DFT results

[PBEsol+DMFT] corundum V2O3 (space group R-3c), +2% biaxial strain in the (11-20) plane, other dimensions held: coefficient of the T-linear term in the electronic heat capacity = 56.05 mJ/(mol K²)
[PBEsol+DMFT] Ti-Co-Ni-Al compound Ti2Co3Ni2Al3 (space group P4mm): coefficient of the T-linear term in the electronic heat capacity = 27.43 mJ/(mol K²)